Simulation summary

r2SCAN gives NaYN₄H₈ in Cc a formation energy per atom of -0.62 eV/atom.